crystal; space group; case; functional; remark; result
SiAsS; P-1, No. 2; -; HSE06; -; calculated band gap 1.94 eV
Bi3ScO6; R-3, No. 148; Na in an interstitial position (Na_{i}); the study of a defect (r²SCAN, against HSE06's band edges); -; interstitial's formation energy in mid-gap, from its element -0.64 eV
Sr2CoIr; R3m, No. 160; -; r²SCAN+rVV10; -; largest spin moment within a sphere 1.59 μB
MnGaGe; P4/nmm, No. 129; -; r2SCAN; -; "mean Bader basin volume (Mn) 12.1 Å³; mean Bader basin volume (Ga) 16.4 Å³; mean Bader basin volume (Ge) 20.1 Å³"
SrNiPtGe; P2/m, No. 10; 1/1 superlattice; PET-OMat-S (machine-learned potential); -; volume 21.2 Å³/atom
GaPSe4; C2221, No. 20; -; HSE06; -; calculated band gap 1.90 eV
Be4CdTe5; I-4m2; -0.8% uniaxial strain along [001]; HSE06; -; lowest optical phonon at the zone centre (negative if imaginary) 42.48 cm⁻¹
CaPd2As2(101) surface; I4/mmm, No. 139; half a layer of Ca termination above Pd; r2SCAN; -; work function 2.92 eV
cobalt antimonate; P42/mnm, No. 136; evaluated at temperature T = 300 K; r²SCAN+U; -; "lattice thermal conductivity within one 100 nm grain (a) 14 W/(m K); lattice thermal conductivity within one 100 nm grain (b) 14 W/(m K); lattice thermal conductivity within one 100 nm grain (c) 15 W/(m K)"
Ag2BeSnSe4; I-42m, No. 121; Be-on-Sn antisite defect (Be_{Sn}); r²SCAN+rVV10 with HSE06 band edges; further charges may be stable; "unpaired electrons (charge 0) 2; unpaired electrons (charge -1) 1"
cesium dibromoiodide(10-10) surface; R-3m, No. 166; 7.4 Å thick; r²SCAN+D4+SOC; -; surface ionization energy 5.91 eV
SrSc4Pt5; P4/mmm, No. 123; -; r2SCAN; -; "absorption of a small sphere in water (400 to 700 nm) 32 μm²/μm³; absorption of a small sphere in water (700 to 1350 nm) 4.4 μm²/μm³"
Sr4Mg3Al5; P63/mmc, No. 194; -; r2SCAN; -; "elastic constant (C11) 79.2 GPa; elastic constant (C12) 20.1 GPa; elastic constant (C13) 18.1 GPa; elastic constant (C33) 75.9 GPa; elastic constant (C44) 31.2 GPa"
MnSn(PO4)2; P21/m, No. 11; -; r²SCAN+U; -; bulk modulus 44 GPa
CoCrWO6; P42nm, No. 102; -; HSE06; -; sizes of the largest moments within atomic spheres (Cr) 2.40 μB
Y3Au2Sn4; C2/m; -; r2SCAN; -; "plasma frequency 3.25 eV; rms Fermi velocity 5.02 ×10⁵ m/s; resistivity times mean free path 24.8 ×10⁻¹⁶ Ω m²; lowest plasma frequency 2.80 eV; highest plasma frequency 3.50 eV; resistivity times mean free path along best axis 21.3 ×10⁻¹⁶ Ω m²"
Y2Cu3In; Fmmm, No. 69; -; r2SCAN; -; "interband ε2 (3 eV) 6.3; interband ε2 (5 eV) 6.6"
Sc4TiO8; C2/m, No. 12; -; r2SCAN; -; "lowest optical phonon at the zone centre (negative if imaginary) -203.1 cm⁻¹; mean electronic relative permittivity 4.456; long-wavelength refractive index (mean over directions) 2.111"
TiPt6Pd; P4/mmm, No. 123; -2% (001) biaxial strain; HSE06; -; lowest optical phonon at the zone centre (negative if imaginary) 84.37 cm⁻¹
Ti4CN3; Pm-3m, No. 221; -; r2SCAN; -; "superconducting temperature at other mu star (0.10) 8.2 K; superconducting temperature at other mu star (0.16) 3.3 K"
CrPaSb2O8; Cmmm; -; r²SCAN+U; -; "field gradient Vzz (Cr) -0.61 ×10²¹ V/m²; field gradient's asymmetry (Cr) 0.17; quadrupole coupling size (Cr) 2.20 MHz; highest NQR line (Cr) 1.10 MHz; field gradient Vzz (Sb) -4.87 ×10²¹ V/m²; field gradient's asymmetry (Sb) 0.77"
Ba2Ir3CuSb4; P-4m2, No. 115; -; r2SCAN; -; "field gradient Vzz (Ba) -3.04 ×10²¹ V/m²; field gradient's asymmetry (Ba) 0.52; quadrupole coupling size (Ba) 17.4 MHz; highest NQR line (Ba) 9.07 MHz; field gradient Vzz (Cu) 0.76 ×10²¹ V/m²; field gradient's asymmetry (Cu) 0.00"
Mg30ZnFeO32; P4/mmm, No. 123; -; HSE06; -; calculated band gap 3.74 eV
NdGaO3(100) [Pnma]/CaF2(110) [Fm-3m] heterointerface; -; -; r²SCAN+rVV10 with HSE06 band edges; 4f levels left out; "valence offset (film less substrate) 2.32 eV; conduction offset (film less substrate) -1.50 eV"
ZrVAt6; P-31m; -; HSE06; -; calculated band gap 1.90 eV
Tl2VO4; P-3m1, No. 164; -; r²SCAN+U; -; "calculated least direct gap 2.37 eV; calculated band gap with spin-orbit coupling 2.30 eV"
CuPtF6; P-1, No. 2; -; r2SCAN; -; formation energy -1.65 eV/atom
LaPd2GeSb; P4/nmm, No. 129; -; r²SCAN+SOC; -; density of states within about 0.2 eV of the Fermi level 0.393 states/eV per atom
AgZn2GaO4; Ama2, No. 40; -; SevenNet-0 (machine-learned potential); -; bulk modulus 114 GPa
LaScZn2In2; P3m1, No. 156; -; r2SCAN; -; "mean Bader basin volume (La) 24.5 Å³; mean Bader basin volume (Sc) 13.3 Å³; mean Bader basin volume (Zn) 21.3 Å³; mean Bader basin volume (In) 28.6 Å³"
ScAuAg; I4mm, No. 107; -; r2SCAN; -; "density of states within about 0.2 eV of the Fermi level 0.348 states/eV per atom; mean Fermi velocity 5.760 10⁵ m/s; shear modulus (Hill average) 46.63 GPa; Young's modulus (Hill average) 123.1 GPa; elastic constant C11 142.3 GPa; elastic constant C12 109.1 GPa"
K2LiAlH6; R-3m; interstitial K, in equilibrium with the phases into which the crystal would decompose; r²SCAN with HSE06 band edges; -; formation energy with Fermi level in mid gap 2.32 eV